Simulation summary

TmRuGe (Pnma)
functional: DFT-r2SCAN
convex hull distance ΔE$_{hull}$: 0.0 meV atom⁻¹
DOS at the Fermi level: 0.74 per eV per atom
band-structure Sommerfeld coefficient γ$_{band}$: 5.25 mJ/(mol K²)
ρ$_{calc}$: 10.53 g/cm3